First-principles data

Li<sub>2</sub>Zn<sub>2</sub>AlSb (R3m, no. 160) / LDA / unit cell volume (hexagonal axes, 18 atoms) 314.6 Å³
Ir4Zn3Si (I4/mmm) / optB88-vdW / volume of the conventional unit cell 220.2 Å³ / number of atoms in the cell 16 / volume per atom 13.76 Å³
Cs<sub>2</sub>AgSbF<sub>6</sub> (Fm-3m, no. 225) / vdW-DF / unit cell volume 850.9 Å³ / number of formula units Z 4
Cs<sub>3</sub>CoBr<sub>5</sub> (I4/mcm, no. 140) / r2SCAN+rVV10 / volume of the conventional unit cell (Z = 4) 1351 Å³
3C-SiC (F-43m, no. 216) / r2SCAN+D3 / unit cell volume 81.84 Å³ / number of formula units Z 4 / volume per atom 10.23 Å³
Zn5HgO6 (C2/m) / r2SCAN+D3(BJ)-ATM / conventional cell volume 251.0 Å³ / number of atoms in the cell 24 / volume per atom 10.46 Å³
GdPtZn (Pnma, no. 62) / PBE / cell volume (Z = 4) 242.0 Å³
cubic CsPbBr3 (Pm-3m) / PBEsol+D3 / unit cell volume 197.5 Å³ / number of formula units Z 1 / volume per atom 39.49 Å³
monoclinic Nb2FeRuAs2 (#6) / r²SCAN / volume of the unit cell 391.2 Å³ / number of atoms in the cell 24
2H-ZnS / PBE / conventional cell volume 80.79 Å³ / number of formula units Z 2
Sc<sub>2</sub>Se<sub>3</sub> (R-3m, no. 166) / HSE06+D3 / volume of the conventional unit cell (hexagonal axes) 367.9 Å³ / number of atoms in the cell 15
In<sub>3</sub>AlAs<sub>4</sub> (R3m, no. 160) / HSE06 / volume of the conventional unit cell (hexagonal axes) 648.7 Å³ / number of formula units Z 3 / volume per atom 27.03 Å³
Sc3Al2N5 (R-3m) / PET-MAD-S 1.6 (machine-learned potential) / conventional cell volume (hexagonal axes) 301.6 Å³ / number of formula units Z 3
In2Ti2O7 (Fd-3m) / r2SCANh / unit cell volume 973.3 Å³ / number of atoms in the cell 88
BaAuSi (P63/mmc) / vdW-DF3-opt2 / unit cell volume (Z = 2) 161.5 Å³ / volume per atom 26.92 Å³
TaWN (P4/nmm, no. 129) / SevenNet-0 (machine-learned potential) / volume of the conventional unit cell 75.53 Å³ / number of atoms in the cell 6